DFT results

Formula & Symmetry & System & Method & Remark & Result \\
\hline
chalcopyrite ZnSnP2 & I-42d & interstitial H, in the growth that favours it most & r2SCAN with HSE06 band edges & - & E$_{form}$ at the VBM (q = +1) 0.76 eV; E$_{form}$ at the VBM (q = 0) 2.27 eV; E$_{form}$ at the VBM (q = -1) 3.03 eV \\
Ba$_3$SiO$_5$ (tribarium silicate) & I4/mcm & H at an interstitial site (H$_\text{i}$), in the growth limit that most favours this defect & r2SCAN with HSE06 band edges & - & E$_{form}$ at the VBM (q = +1) -1.40 eV; E$_{form}$ at the VBM (q = -1) 5.54 eV \\
hexagonal-diamond germanium & - & Cu at an interstitial site (Cu$_\text{i}$), in the growth limit that most favours this defect & r2SCAN with HSE06 band edges & - & E$_{form}$ at the VBM (q = +1) 1.71 eV; E$_{form}$ at the VBM (q = 0) 2.09 eV; E$_{form}$ at the VBM (q = -1) 2.96 eV \\
ordered MgSe$_{0.75}$S$_{0.25}$ & Pmn2$_1$ & Br dopant on a Se site (Br$_\text{Se}$), under growth conditions most conducive to the defect, on the 2a site at (0, 0.16, 0.62) & r2SCAN+rVV10 with HSE06 band edges & further charges may be stable & E$_{form}$ at the VBM (q = +1) -2.24 eV; E$_{form}$ at the VBM (q = -1) 5.96 eV \\
2H ε-gallium selenide & - & N dopant on a Se site (N$_\text{Se}$), 2i site at (2/3, 1/3, 0.15), under the growth conditions most favorable for the defect & r2SCAN+rVV10 with HSE06 band edges & - & E$_{form}$ at the VBM (q = +1) 2.96 eV; E$_{form}$ at the VBM (q = 0) 2.20 eV; E$_{form}$ at the VBM (q = -1) 2.38 eV \\
MgGe$_2$O$_5$ & P$\bar{1}$ & Ge vacancy defect (Vac$_\text{Ge}$), 2i, frac. coords. 0.31 0.68 0.76, growth conditions minimizing the defect's E$_{form}$ & r2SCAN with HSE06 band edges & further charges may be stable & E$_{form}$ at the VBM (q = -4) 16.08 eV \\
InGa2As3 & Cc & As on Ga's site, site 4a at 0.0 0.42 -0.0, in the growth that favours it most & r2SCAN+rVV10 with HSE06 band edges & - & E$_{form}$ at the VBM (q = +2) 0.56 eV; E$_{form}$ at the VBM (q = +1) 0.98 eV; E$_{form}$ at the VBM (q = 0) 1.78 eV; E$_{form}$ at the VBM (q = -1) 3.27 eV \\
CaZnOS (calcium zinc oxysulfide) & P6$_3$mc & Eu dopant on a Ca site (Eu$_\text{Ca}$), in the growth limit that most favours this defect & r2SCAN with HSE06 band edges & - & E$_{form}$ at the VBM (q = +1) -1.91 eV; E$_{form}$ at the VBM (q = 0) 0.03 eV \\
TiSn7O16 & Immm & Sb on Sn's site, site 4j at 0.5 0 0.38, in the growth that favours it most & r2SCAN with HSE06 band edges & further charges may be stable & E$_{form}$ at the VBM (q = +1) -2.94 eV; E$_{form}$ at the VBM (q = -1) 4.26 eV \\
InSiO$_3$ & P$\bar{3}$1m & S dopant on an O site (S$_\text{O}$), in the growth limit that most favours this defect & r2SCAN with HSE06 band edges & further charges may be stable & E$_{form}$ at the VBM (q = 0) 2.24 eV; E$_{form}$ at the VBM (q = -1) 6.57 eV; E$_{form}$ at the VBM (q = -2) 10.89 eV \\
ZrSr$_2$O$_4$ & Pbam & Al dopant on a Zr site (Al$_\text{Zr}$), in the growth limit that most favours this defect & r2SCAN with HSE06 band edges & - & E$_{form}$ at the VBM (q = +1) 1.11 eV; E$_{form}$ at the VBM (q = 0) 2.21 eV; E$_{form}$ at the VBM (q = -1) 3.17 eV \\
wurtzite-derived cadmium germanium nitride & - & N antisite on the Ge site (N$_\text{Ge}$), assuming phase equilibrium with the bulk decomposition products & r2SCAN with HSE06 band edges & - & E$_{form}$ at the VBM (q = 0) 6.76 eV; E$_{form}$ at the VBM (q = -1) 9.84 eV \\
dehydroxylated pyrophyllite (Al$_2$Si$_4$O$_{11}$) & P$\bar{1}$ & O vacancy defect (Vac$_\text{O}$), under growth conditions most conducive to the defect, on the 1a site at (0, 0, 0) & r2SCAN+rVV10 with HSE06 band edges & - & E$_{form}$ at the VBM (q = +2) -2.64 eV; E$_{form}$ at the VBM (q = +1) -0.84 eV; E$_{form}$ at the VBM (q = 0) 1.38 eV; E$_{form}$ at the VBM (q = -1) 7.47 eV \\
BaZrO$_3$ (barium zirconate) & R$\bar{3}$c & Cl dopant on an O site (Cl$_\text{O}$), in the growth limit that most favours this defect & r2SCAN with HSE06 band edges & further charges may be stable & E$_{form}$ at the VBM (q = 0) 3.40 eV \\
BiCu3S3 & P212121 & S on Bi's site, in the growth that favours it most & r2SCAN with HSE06 band edges & further charges may be stable & E$_{form}$ at the VBM (q = -1) 3.00 eV; E$_{form}$ at the VBM (q = -3) 5.36 eV \\
Ta$_4$Na$_2$O$_{11}$ & R$\bar{3}$c & Ta vacancy defect (Vac$_\text{Ta}$), 6b site (0, 0, 0), under growth conditions most favorable to the defect & r2SCAN with HSE06 band edges & - & E$_{form}$ at the VBM (q = +2) 4.70 eV; E$_{form}$ at the VBM (q = 0) 7.56 eV; E$_{form}$ at the VBM (q = -1) 9.51 eV; E$_{form}$ at the VBM (q = -2) 11.77 eV; E$_{form}$ at the VBM (q = -3) 14.07 eV \\